Computed values

* Zr2Nb9 (space group C2/m): DFT (PBEsol) unit cell volume 400.3 Å³, number of formula units Z 2